Calculated properties

formula, symmetry, method, result
Na2HgF4, Fd-3m, DFT (r2SCAN), volume of the unit cell 837.2 Å³; number of formula units Z 8
AlSiO2(PO4), "P1, #1", DFT (r2SCAN), unit cell volume 115.5 Å³; number of formula units Z 1
HfSn3O8, P2/m, DFT (PBE), unit-cell volume 151.8 Å³; number of atoms in the cell 12
ordered AgCl0.5I0.5, "R-3m, #166", DFT (PBE), "cell volume (hexagonal axes, 12 atoms) 307.2 Å³"
Hf2Si (dihafnium silicide), "P-62m, #189", DFT (PBEsol), unit cell volume 166.4 Å³; number of atoms in the cell 9; volume per atom 18.49 Å³
CaSn2Ge2, "P-3m1, #164", MACE-MPA-0 (machine-learned potential), unit cell volume 134.4 Å³; number of atoms in the cell 5; volume per atom 26.88 Å³
Na2ZnCl2Br2, Cmmm, DFT (r2SCAN), unit-cell volume 348.8 Å³; number of atoms in the cell 14
FeSi-type manganese silicide, -, revTPSS, conventional cell volume (Z = 4) 88.66 Å³; volume per atom 11.08 Å³